| Formula | Symmetry | Functional | Result | expt. |
|---|---|---|---|---|
| Zr6Bi2Sb | P-62m | r2SCAN | energy above the convex hull 33 meV per atom; cohesive energy 5.08 eV/atom; total density of states (TDOS) at E_F 0.88 per eV per atom; bare linear specific-heat coefficient γ_b 18.63 mJ/(mol K²); theoretical density 8.50 g cm⁻³; formation energy per atom including spin-orbit coupling -0.472 eV/atom | - |
| V4Hf2Si3C3 | C2/c | r2SCAN | energy above the convex hull 82 meV per atom; cohesive energy 6.38 eV/atom; total density of states (TDOS) at E_F 0.56 per eV per atom; bare linear specific-heat coefficient γ_b 15.8 mJ/(mol K²); theoretical density 7.71 g cm⁻³; formation energy per atom including spin-orbit coupling -0.696 eV/atom | - |
| ZrHfAs2 | P63mc | r2SCAN | energy above the convex hull 0.0 meV per atom; cohesive energy 5.69 eV/atom; total density of states (TDOS) at E_F 0.32 per eV per atom; bare linear specific-heat coefficient γ_b 2.96 mJ/(mol K²); theoretical density 8.65 g cm⁻³; formation energy per atom including spin-orbit coupling -1.246 eV/atom | - |
| GaFeCo2 | P4/mmm | r2SCAN | energy above the convex hull 47 meV per atom; cohesive energy 4.44 eV/atom; total density of states (TDOS) at E_F 0.35 per eV per atom; bare linear specific-heat coefficient γ_b 3.32 mJ/(mol K²); theoretical density 8.80 g cm⁻³ | - |
| Zn3Hf5 | P4/mmm | r2SCAN | energy above the convex hull 2 meV per atom; cohesive energy 4.74 eV/atom; total density of states (TDOS) at E_F 0.58 per eV per atom; bare linear specific-heat coefficient γ_b 10.96 mJ/(mol K²); theoretical density 11.86 g cm⁻³; formation energy per atom including spin-orbit coupling -0.212 eV/atom | - |
| Cu5Ni12La2 | R-3m | r2SCAN | energy above the convex hull 54 meV per atom; cohesive energy 4.47 eV/atom; total density of states (TDOS) at E_F 0.85 per eV per atom; bare linear specific-heat coefficient γ_b 38.2 mJ/(mol K²); theoretical density 8.75 g cm⁻³ | - |
| Pd4MgSc2Y | R-3m | r2SCAN | energy above the convex hull 37 meV per atom; cohesive energy 4.62 eV/atom; total density of states (TDOS) at E_F 0.59 per eV per atom; bare linear specific-heat coefficient γ_b 11.12 mJ/(mol K²); theoretical density 7.13 g cm⁻³ | - |
| Ce4CS3 | P2/c | r2SCAN | energy above the convex hull 0.0 meV per atom; cohesive energy 5.90 eV/atom; total density of states (TDOS) at E_F 0.59 per eV per atom; bare linear specific-heat coefficient γ_b 11.12 mJ/(mol K²); theoretical density 5.97 g cm⁻³ | - |
| L12 Al3Y | - | r2SCAN | energy above the convex hull 29 meV per atom; cohesive energy 4.16 eV/atom; total density of states (TDOS) at E_F 0.27 per eV per atom; bare linear specific-heat coefficient γ_b 2.60 mJ/(mol K²); theoretical density 3.69 g cm⁻³ | Al3Y (phase not stated): density 3.613 g/cm³ (X-ray density) |
| UPdSe6 | P-1 | r2SCAN+rVV10 | energy above the convex hull 140 meV per atom; cohesive energy 3.92 eV/atom; total density of states (TDOS) at E_F 0.31 per eV per atom; bare linear specific-heat coefficient γ_b 5.92 mJ/(mol K²); theoretical density 6.88 g cm⁻³; formation energy per atom including spin-orbit coupling -0.597 eV/atom | - |
| Fe2Zr4N | Fd-3m | r2SCAN | energy above the convex hull 55 meV per atom; cohesive energy 5.89 eV/atom; total density of states (TDOS) at E_F 0.72 per eV per atom; bare linear specific-heat coefficient γ_b 11.97 mJ/(mol K²); theoretical density 7.08 g cm⁻³ | - |
| GaZn4Rh | C2/c | r2SCAN | energy above the convex hull 77 meV per atom; cohesive energy 2.58 eV/atom; total density of states (TDOS) at E_F 0.20 per eV per atom; bare linear specific-heat coefficient γ_b 2.82 mJ/(mol K²); theoretical density 8.40 g cm⁻³ | - |
| Mo6EuS8 | P-1 | r2SCAN | energy above the convex hull 0.0 meV per atom; cohesive energy 5.03 eV/atom; total density of states (TDOS) at E_F 0.73 per eV per atom; bare linear specific-heat coefficient γ_b 25.6 mJ/(mol K²); theoretical density 5.78 g cm⁻³ | - |
| Al3Dy | Pm-3m | r2SCAN | energy above the convex hull 16 meV per atom; total density of states (TDOS) at E_F 0.27 per eV per atom; bare linear specific-heat coefficient γ_b 2.52 mJ/(mol K²); theoretical density 5.33 g cm⁻³ | Al3Dy (phase not stated): density 5.267 g/cm³ (X-ray density) |
| V5CrMn4 | P4/mmm | r2SCAN | energy above the convex hull 4 meV per atom; cohesive energy 4.16 eV/atom; total density of states (TDOS) at E_F 0.43 per eV per atom; bare linear specific-heat coefficient γ_b 10.1 mJ/(mol K²); theoretical density 6.75 g cm⁻³ | - |
| Zn4Au2Pd3 | C2/m | r2SCAN | energy above the convex hull 45 meV per atom; cohesive energy 3.19 eV/atom; total density of states (TDOS) at E_F 0.27 per eV per atom; bare linear specific-heat coefficient γ_b 5.67 mJ/(mol K²); theoretical density 12.19 g cm⁻³; formation energy per atom including spin-orbit coupling -0.415 eV/atom | - |
| UNa2S3 | C2/m | r2SCAN | energy above the convex hull 0.0 meV per atom; cohesive energy 4.47 eV/atom; total density of states (TDOS) at E_F 0.16 per eV per atom; bare linear specific-heat coefficient γ_b 2.22 mJ/(mol K²); theoretical density 4.54 g cm⁻³; formation energy per atom including spin-orbit coupling -1.723 eV/atom | - |
| Li2AgAl2 | R-3m | r2SCAN | energy above the convex hull 0.0 meV per atom; cohesive energy 2.87 eV/atom; total density of states (TDOS) at E_F 0.17 per eV per atom; bare linear specific-heat coefficient γ_b 2.00 mJ/(mol K²); theoretical density 3.84 g cm⁻³ | - |
| Ni2Lu Laves phase | Fd-3m | r2SCAN | energy above the convex hull 0.0 meV per atom; cohesive energy 5.01 eV/atom; total density of states (TDOS) at E_F 0.57 per eV per atom; bare linear specific-heat coefficient γ_b 3.99 mJ/(mol K²); theoretical density 11.31 g cm⁻³ | - |
| cubic Laves phase Fe2Yb | Fd-3m | r2SCAN | energy above the convex hull 166 meV per atom; cohesive energy 3.63 eV/atom; total density of states (TDOS) at E_F 1.00 per eV per atom; bare linear specific-heat coefficient γ_b 7.05 mJ/(mol K²); theoretical density 9.48 g cm⁻³; formation energy per atom including spin-orbit coupling 0.128 eV/atom | - |
| La6GaTe5 | C2/m | r2SCAN+rVV10 | energy above the convex hull 0.0 meV per atom; cohesive energy 5.09 eV/atom; total density of states (TDOS) at E_F 0.50 per eV per atom; bare linear specific-heat coefficient γ_b 14.0 mJ/(mol K²); theoretical density 6.36 g cm⁻³; formation energy per atom including spin-orbit coupling -1.676 eV/atom | - |
| MnSi2 | P4/mmm | r2SCAN | energy above the convex hull 44 meV per atom; cohesive energy 4.38 eV/atom; total density of states (TDOS) at E_F 0.35 per eV per atom; bare linear specific-heat coefficient γ_b 2.46 mJ/(mol K²); theoretical density 4.81 g cm⁻³ | MnSi2 (tetragonal): density 5.24 g/cm³ |
| CsCl-type AuMg | - | r2SCAN | energy above the convex hull 0.0 meV per atom; cohesive energy 3.18 eV/atom; total density of states (TDOS) at E_F 0.27 per eV per atom; bare linear specific-heat coefficient γ_b 1.26 mJ/(mol K²); theoretical density 10.49 g cm⁻³; formation energy per atom including spin-orbit coupling -0.618 eV/atom | - |
| AlZn2Sr | Pnma | r2SCAN | energy above the convex hull 41 meV per atom; cohesive energy 2.34 eV/atom; total density of states (TDOS) at E_F 0.38 per eV per atom; bare linear specific-heat coefficient γ_b 3.56 mJ/(mol K²); theoretical density 4.57 g cm⁻³ | - |
| Zn4AgSc | P6/mmm | r2SCAN | energy above the convex hull 23 meV per atom; cohesive energy 2.37 eV/atom; total density of states (TDOS) at E_F 0.40 per eV per atom; bare linear specific-heat coefficient γ_b 5.58 mJ/(mol K²); theoretical density 7.15 g cm⁻³ | - |
| Pd8Sr3Ba | R3m | r2SCAN | energy above the convex hull 7 meV per atom; cohesive energy 4.00 eV/atom; total density of states (TDOS) at E_F 0.29 per eV per atom; bare linear specific-heat coefficient γ_b 8.2 mJ/(mol K²); theoretical density 8.43 g cm⁻³ | - |
| SnRh2P | Pmmn | r2SCAN | energy above the convex hull 29 meV per atom; cohesive energy 5.05 eV/atom; total density of states (TDOS) at E_F 0.43 per eV per atom; bare linear specific-heat coefficient γ_b 4.04 mJ/(mol K²); theoretical density 9.00 g cm⁻³; formation energy per atom including spin-orbit coupling -0.665 eV/atom | - |
| HfZr4C4 | I4/m | r2SCAN | energy above the convex hull 36 meV per atom; cohesive energy 7.56 eV/atom; total density of states (TDOS) at E_F 0.24 per eV per atom; bare linear specific-heat coefficient γ_b 5.04 mJ/(mol K²); theoretical density 7.54 g cm⁻³; formation energy per atom including spin-orbit coupling -0.936 eV/atom | - |
| Zn11CuSc | C2/m | r2SCAN | energy above the convex hull 0.0 meV per atom; cohesive energy 2.04 eV/atom; total density of states (TDOS) at E_F 0.24 per eV per atom; bare linear specific-heat coefficient γ_b 7.4 mJ/(mol K²); theoretical density 7.33 g cm⁻³ | - |
| FeY2C4 | Ibam | r2SCAN | energy above the convex hull 6 meV per atom; cohesive energy 6.54 eV/atom; total density of states (TDOS) at E_F 0.03 per eV per atom; bare linear specific-heat coefficient γ_b 0.42 mJ/(mol K²); theoretical density 5.19 g cm⁻³ | - |
| La3Ni7Ru2 | R-3m | r2SCAN | energy above the convex hull 46 meV per atom; cohesive energy 4.94 eV/atom; total density of states (TDOS) at E_F 0.52 per eV per atom; bare linear specific-heat coefficient γ_b 14.8 mJ/(mol K²); theoretical density 9.15 g cm⁻³ | - |
| Ru2MnTi3 | P4/mmm | r2SCAN | energy above the convex hull 2 meV per atom; cohesive energy 5.58 eV/atom; total density of states (TDOS) at E_F 0.31 per eV per atom; bare linear specific-heat coefficient γ_b 4.44 mJ/(mol K²); theoretical density 7.70 g cm⁻³ | - |